Calculated properties

r²SCAN+rVV10 run on GeNb4Te4 (Pbam) finished: energy above hull (E_hull) = 0.0 meV per atom, atomization energy per atom = 5.16 eV per atom, density of states at the Fermi level = 0.15 per eV per atom, Sommerfeld constant without mass enhancement = 3.24 mJ/(mol K²), theoretical density = 6.62 g/cm^3, heat of formation with spin-orbit effects included = -0.583 eV per atom
r²SCAN run on ScNbH4 (P4/mmm) finished: energy above hull (E_hull) = 18 meV per atom, atomization energy per atom = 3.81 eV per atom, density of states at the Fermi level = 0.27 per eV per atom, Sommerfeld constant without mass enhancement = 3.84 mJ/(mol K²), theoretical density = 4.72 g/cm^3
r²SCAN+U+rVV10 run on trigonal Cs3Cu2MnCl9 (P-3m1) finished: energy above hull (E_hull) = 25 meV per atom, density of states at the Fermi level = 0.17 per eV per atom, Sommerfeld constant without mass enhancement = 6.1 mJ/(mol K²), theoretical density = 4.10 g/cm^3
r²SCAN run on Ba2LaAu6 (P6/mmm) finished: energy above hull (E_hull) = 42 meV per atom, atomization energy per atom = 3.97 eV per atom, density of states at the Fermi level = 0.59 per eV per atom, Sommerfeld constant without mass enhancement = 12.51 mJ/(mol K²), theoretical density = 11.03 g/cm^3, heat of formation with spin-orbit effects included = -0.793 eV per atom